Computed values

We ran r2SCAN on the (001) surface plane of Mg7Pt2Au2 [Imm2] and found that its surface energy per unit area is 1.01 J/m². We ran r2SCAN on the (0001) surface of Pt3B [P6322] and found that its surface energy per unit area is 1.47 J/m². When the (001) surface plane of Cs4Te3S3 [P2_1/m] is calculated with r2SCAN+rVV10, the surface energy per unit area is 0.27 J/m². When the (100) surface plane of Sm2Ir3Ga9 [Cmcm] is calculated with r2SCAN, the surface energy per unit area is 1.41 J/m². We ran BEEF-vdW on the (010) surface plane of Cd2ZnS2Te [Cm] (8.3 Å thick layer) (remark: doubtful: it includes the strain energy of another functional's geometry) and found that its surface energy per unit area is 0.28 J/m². We ran r2SCAN on the (130) surface of RbFe2Te3 [Cmcm] and found that its surface energy per unit area is 0.13 J/m². We ran r2SCAN on the (100) surface plane of Ba2W2N5 [P2_1/c] and found that its surface energy per unit area is 0.65 J/m². We ran r2SCAN on the (210) surface plane of IrSn2 [Cmce] and found that its surface energy per unit area is 1.06 J/m².